* CaPbSiO5 (space group P-1): DFT-r2SCAN unit cell volume 209.1 Å³, number of atoms in the cell 16, volume per atom 13.07 Å³
* Sr3O(CO4) (space group Pnma): DFT-r2SCAN conventional cell volume (36 atoms) 478.1 Å³
* TiMo2Al (space group Ama2): PET-MAD-S 1.6 (machine-learned potential) conventional cell volume 246.9 Å³, number of formula units Z 4
* Ta3VW2 (space group P4/mmm): DFT-PBEsol conventional cell volume (Z = 1) 97.10 Å³